DFT results

Y3Fe2CoNi6 in R-3m, no. 166
functional: r2SCAN with spin–orbit coupling
magnetic anisotropy constant: -0.43 MJ/m³
magnetic anisotropy energy: -0.16 meV per magnetic atom
spin magnetisation: 0.50 T

Bi4Te3 in R-3m, no. 166
functional: r2SCAN+rVV10
absorption of a small sphere in water (400 to 700 nm): 6.4 μm²/μm³
absorption of a small sphere in water (700 to 1350 nm): 2.0 μm²/μm³

PrOI in P4/nmm, at 600 K
functional: r2SCAN+rVV10
lattice thermal conductivity: 3.0 W/(m K)
isotopically pure lattice thermal conductivity: 3.0 W/(m K)
lattice thermal conductivity in 100 nm grains: 2.4 W/(m K)
lattice thermal diffusivity: 1.9 mm²/s
isochoric heat capacity: 1.55 MJ/(m³ K)
heat capacity weighted anharmonic linewidth percent of frequency: 2.7

Ba2SrMoO6 in C2/m, holes
functional: HSE06 with spin–orbit coupling
Seebeck coefficient at 900 K (doping 1e+18 per cm³): 844 μV/K
Seebeck coefficient at 900 K (doping 1e+19 per cm³): 646 μV/K
Seebeck coefficient at 900 K (doping 1e+20 per cm³): 448 μV/K
Seebeck coefficient at 900 K (doping 1e+21 per cm³): 255 μV/K

Nb3GaSi in Cmmm
functional: DFT (r2SCAN)
mean interband ε2 from 800 to 2500 nm: 38

C5H11F3N2 in P-1, no. 2
functional: r2SCAN+rVV10
mean Bader basin volume (C): 9.4 Å³
mean Bader basin volume (H): 4.6 Å³
mean Bader basin volume (N): 10.8 Å³
mean Bader basin volume (F): 17.3 Å³

CaMg(TeO3)2 in C2/c, at 300 K
functional: DFT (r2SCAN)
cubic forces at classical thermal displacements percent of harmonic: 18
four phonon percent of heat carrying phonons scattering: 19
tunnelling percent of conductivity: 26

ordered Hg0.25Zn0.75S in Pmn2_1, no. 31, holes in the valence band
functional: r2SCAN with spin–orbit coupling
highest power factor over relaxation time (300 K): 9.5 ×10¹⁰ W/(m K² s)
highest power factor over relaxation time (600 K): 30 ×10¹⁰ W/(m K² s)
highest power factor over relaxation time (900 K): 51 ×10¹⁰ W/(m K² s)

Rb2NiCl5 in I4mm
functional: r2SCAN+U+rVV10
electron density of states mass: 3.7 m_e
effective density of conduction states at 300 K: 1.8e+20 per cm³
distance to the conduction bottom of the other spin: 1.47 eV
hole mass: 2.2 m_e
hole density of states mass: 2.3 m_e
effective density of valence states at 300 K: 8.5e+19 per cm³

(11-20) BaPd2Ge surface in R-3m, no. 166, thickness t = 13.1 Å
functional: DFT-PBEsol
work function: 3.2 eV

LiCu5Br12 in C2/m, no. 12
functional: r2SCAN+rVV10
electron density of states mass: 7.0 m_e
effective density of conduction states at 300 K: 4.6e+20 per cm³
distance to the next conduction band of its spin: 0.26 eV
hole mass: 3.1 m_e
hole density of states mass: 5.8 m_e
effective density of valence states at 300 K: 3.5e+20 per cm³

NaCa2Cl5 in Cmcm, no. 63
functional: r2SCAN+rVV10
energy above hull: 51 meV/atom
cohesive energy: 4.11 eV/atom
density: 1.97 g/cm³

half-Heusler ScNiSb in F-43m, no. 216, V_Sb^{0}, in the antimony-rich limit
functional: DFT (r2SCAN)
remark: ends as Ni on Sb's site beside a vacancy of Ni
unrelaxed formation energy: 5.58 eV
change of net moment: 1 μB

Li2MgSiO4 in P2_1/c, no. 14, holes in the valence band
functional: r2SCAN with spin–orbit coupling
remark: The holes are so heavy that they may hop rather than move in bands, which the calculation assumes
highest power factor over relaxation time (300 K): 12 ×10¹⁰ W/(m K² s)
highest power factor over relaxation time (600 K): 14 ×10¹⁰ W/(m K² s)
highest power factor over relaxation time (900 K): 13 ×10¹⁰ W/(m K² s)

Ca2HgO3 in R-3m, no. 166, in the Cd2HgO3 lattice
functional: DFT (LDA)
calculated band gap: 2.2 eV

ZrFe2CP in Cmcm, no. 63
functional: DFT (r2SCAN)
elastic constant (C44): 89.5 GPa
elastic constant (C55): 126 GPa
elastic constant (C66): 87.0 GPa

Nb2NiSe2S4 in C2/m, no. 12
functional: r2SCAN+rVV10
elastic constant (C44): 29.1 GPa
elastic constant (C55): 15.9 GPa
elastic constant (C66): 7.3 GPa
elastic constant (C15): 3.6 GPa
elastic constant (C25): 3.8 GPa
elastic constant (C35): 19.2 GPa

1L WSe2 in contact with VSe2
functional: r2SCAN+rVV10
unrelaxed work of separation: 0.354 J/m²
spacing: 3.25 Å
work function of the contact: 5.22 eV
change of vacuum level on adding the sheet: -0.241 eV

Li2PaF7 in C2/c, no. 15
functional: r2SCAN shifted to the HSE06 gap
onset of direct absorption at 1 per μm: 6.42 eV
calculated onset above band gap: 0.00 eV
onset of direct absorption at 10 per μm: 6.46 eV
direct absorption at 589 nm: 0.00 per μm
efficiency of an ideal solar cell 0.5 μm thick by direct absorption: 0.0 %

Mg2CdZnS4 in I-42m, no. 121, Ce_Cd, at the chemical potential limit most favorable to the defect
functional: r2SCAN with HSE06 band edges
remark: further charges may be stable
formation energy with Fermi level in mid gap: 1.03 eV

hexagonal Ga2S3 in P6_1, no. 169, P_S, Wyckoff site 6a, x = 0.0, y = 0.35, z = 0.87
functional: r2SCAN with HSE06 band edges
zero phonon line (electron capture at charge 0): 2.08 eV
relaxation energy (electron capture at charge 0): 0.55 eV
mean phonon energy (electron capture at charge 0): 28 meV
lower bound on the Huang Rhys factor (electron capture at charge 0): 19.8
classical barrier to nonradiative capture (electron capture at charge 0): 1.05 eV
emission peak if radiative (electron capture at charge 0): 1.53 eV

NpPo in R-3m
functional: r2SCAN+rVV10
interband ε2 (0.5 eV): 10
interband ε2 (0.75 eV): 20
interband ε2 (1 eV): 32
interband ε2 (1.25 eV): 22
interband ε2 (1.5 eV): 13
interband ε2 (2 eV): 7.3

A-type Y2O3, evaluated at temperature T = 600 K
functional: DFT (r2SCAN)
lattice thermal conductivity within one 100 nm grain (a): 2.7 W/(m K)
lattice thermal conductivity within one 100 nm grain (b): 2.7 W/(m K)
lattice thermal conductivity within one 100 nm grain (c): 2.5 W/(m K)

YMgFe in C2/m, no. 12
functional: r2SCAN with spin–orbit coupling
spin magnetisation: 0.34 T